{"compound": "Mg2GeO4", "space_group": "Fd-3m", "method": "MS2", "unit cell volume (Z = 8) [Å³]": 566.2, "volume per atom [Å³]": 10.11}
{"compound": "CuNi3Mn4Sb4", "space_group": "P-43m, No. 215", "method": "r2SCAN", "unit cell volume [Å³]": 209.4, "number of atoms in the cell": 12}
{"compound": "Sr2BaO3", "space_group": "Immm, No. 71", "method": "r2SCAN", "unit cell volume [Å³]": 222.5, "number of atoms in the cell": 12}
{"compound": "Na2Li2ZrS3O", "space_group": "Cm", "method": "r2SCAN", "unit cell volume [Å³]": 318.7, "number of atoms in the cell": 18}
{"compound": "Pr2Be2GeO7", "space_group": "P-42_1m, No. 113", "method": "PBEsol", "remark": "not the ground state", "unit cell volume [Å³]": 278.2, "number of atoms in the cell": 24}
{"compound": "Nb2Mn2FeSi", "space_group": "Cmcm", "method": "r2SCAN", "unit cell volume (Z = 4) [Å³]": 325.4}
{"compound": "AlPtMoW", "space_group": "F-43m, No. 216", "method": "HSE06", "unit cell volume (16 atoms) [Å³]": 241.4}
{"compound": "AuBaSb", "space_group": "P6_3/mmc, No. 194", "method": "r2SCAN+rVV10", "unit cell volume (6 atoms) [Å³]": 183.7}
{"compound": "Al4CuRh", "space_group": "Cmmm, No. 65", "method": "PBEsol", "unit cell volume (Z = 2) [Å³]": 196.6, "volume per atom [Å³]": 16.38}
{"compound": "NpCe5N6", "space_group": "C2/m, No. 12", "method": "r2SCAN", "unit cell volume (Z = 2) [Å³]": 387.6}
{"compound": "titanium tetrachloride (TiCl4)", "space_group": "I-42m, No. 121", "method": "vdW-DF-cx", "unit cell volume (Z = 2) [Å³]": 296.1, "volume per atom [Å³]": 29.61}
{"compound": "InAuPtDy", "space_group": "P4/nmm, No. 129", "method": "PBE", "unit cell volume [Å³]": 165.1, "number of formula units Z": 2, "volume per atom [Å³]": 20.64}
{"compound": "Mn2Cl5", "space_group": "C2/m", "method": "r2SCAN+rVV10", "unit cell volume (Z = 4) [Å³]": 636.2}
{"compound": "AlScYN3", "space_group": "P3m1, No. 156", "method": "r2SCAN", "unit cell volume (6 atoms) [Å³]": 68.54}
{"compound": "NbSiC2", "space_group": "R3m", "method": "PBE", "unit cell volume (hexagonal axes, Z = 3) [Å³]": 148.8, "volume per atom [Å³]": 12.40}
{"compound": "Ta2InBiO8", "space_group": "P-1, No. 2", "method": "r2SCAN", "unit cell volume (24 atoms) [Å³]": 306.0}
{"compound": "Pt2SrP", "space_group": "P6_222, No. 180", "method": "r2SCAN", "unit cell volume [Å³]": 238.2, "number of formula units Z": 3}
{"compound": "cadmium sulfide (CdS)", "space_group": "P4_2/mnm, No. 136", "method": "r2SCAN+D4", "unit cell volume [Å³]": 210.7, "number of atoms in the cell": 8, "volume per atom [Å³]": 26.34}
{"compound": "ZnPtY2", "space_group": "P4/mmm, No. 123", "method": "PBE", "unit cell volume [Å³]": 88.77, "number of atoms in the cell": 4}
{"compound": "AuLa2LiO2S2", "space_group": "P-4m2, No. 115", "method": "PBEsol", "unit cell volume (Z = 1) [Å³]": 138.9}
{"compound": "Lu2CoGa8", "space_group": "P4/mmm", "method": "BLYP", "unit cell volume [Å³]": 208.3, "number of formula units Z": 1}
{"compound": "MoTiN2", "space_group": "P-6m2, No. 187", "method": "PET-OMat-S (machine-learned potential)", "unit cell volume [Å³]": 159.1, "number of formula units Z": 4, "volume per atom [Å³]": 9.944}
{"compound": "NbHfO4", "space_group": "C2/m, No. 12", "method": "PBE", "unit cell volume [Å³]": 336.9, "number of formula units Z": 4}
{"compound": "Pb4Po3Te", "space_group": "Pm-3m, No. 221", "method": "PBEsol", "unit cell volume [Å³]": 280.1, "number of formula units Z": 1, "volume per atom [Å³]": 35.02}
{"compound": "Pt2Pd2Hg", "space_group": "Immm", "method": "r2SCAN", "unit cell volume (Z = 2) [Å³]": 160.3, "volume per atom [Å³]": 16.03}
{"compound": "Ag2RaSiS4", "space_group": "I222, No. 23", "method": "PET-MAD-S 1.6+D3(BJ) (machine-learned potential)", "remark": "doubtful", "unit cell volume (16 atoms) [Å³]": 379.4}
{"compound": "PdHg", "space_group": "Pm-3m", "method": "r2SCAN", "unit cell volume (Z = 1) [Å³]": 35.06, "volume per atom [Å³]": 17.53}
{"compound": "ZnPb5Se6", "space_group": "C2/m, No. 12", "method": "GFN1-xTB (tight binding)", "unit cell volume [Å³]": 616.2, "number of atoms in the cell": 24, "volume per atom [Å³]": 25.68}
{"compound": "Cu3GeSeS3", "space_group": "Cm", "method": "r2SCAN", "unit cell volume [Å³]": 298.9, "number of formula units Z": 2, "volume per atom [Å³]": 18.68}
{"compound": "zinc-blende GaAs", "space_group": "F-43m", "method": "GFN1-xTB (tight binding)", "unit cell volume (Z = 4) [Å³]": 192.6}
{"compound": "Al4C2SeS", "space_group": "I-4", "method": "HSE06", "unit cell volume (16 atoms) [Å³]": 252.5, "volume per atom [Å³]": 15.78}
{"compound": "Y4Te3S4", "space_group": "C2/m, No. 12", "method": "PBEsol", "unit cell volume [Å³]": 585.1, "number of atoms in the cell": 22}